Calculated properties

At the non-SCC DFTB+LJ (tight binding) level, a two-dimensional crystal of BN [#187] (1-layer) (remark: doubtful: it includes the strain energy of another functional's geometry) shows a cleavage energy of 0.54 J/m2. According to SevenNet-l3i5+D3(BJ) (machine-learned potential), a two-dimensional crystal of Ga3SeS2 [#12] (2 layers thick) has a cleavage energy of 0.31 J/m2. At the PBE+D3(BJ) level, a sheet of VSn2S3Se3 [Cm] (1 layer) shows a cleavage energy of 0.38 J/m2. According to SCAN, a sheet of GeBiSbTe4 [R3m] (1 layer) (remark: doubtful: it includes the strain energy of another functional's geometry) has a cleavage energy of 0.14 J/m2. At the PBE+D3(BJ) level, a two-dimensional crystal of SnZrS2Se2 [#6] (3 layers thick) shows a cleavage energy of 0.38 J/m2. At the r²SCAN+rVV10 level, a two-dimensional crystal of GeSb2SeTe3 [#160] (2 layers thick) (remark: doubtful: it includes the strain energy of another functional's geometry) shows a cleavage energy of 0.41 J/m2. At the PET-OMat-S+D3(BJ) (machine-learned potential) level, a sheet of HfZrS4 [P2/m] (2 layers) shows a cleavage energy of 0.43 J/m2. At the PET-OMAD-S+D3(BJ) (machine-learned potential) level, a two-dimensional crystal of AlBr3 [#12] (3 layers thick) shows a cleavage energy of 0.30 J/m2. At the PBE+D3(BJ) level, a two-dimensional crystal of In2SeS [#156] (3 layers thick) shows a cleavage energy of 0.30 J/m2. According to MACE-MPA-0+D3(BJ) (machine-learned potential), a two-dimensional crystal of 1T-HfS2 (2 layers thick) has a cleavage energy of 0.36 J/m2. At the PBE+D3(BJ) level, a two-dimensional crystal of Bi4Sb2Te9 [#12] (1-layer) shows a cleavage energy of 0.44 J/m2. According to PBE+D3(BJ), a two-dimensional crystal of TiZrHfSe6 [#146] (1-layer) has a cleavage energy of 0.47 J/m2.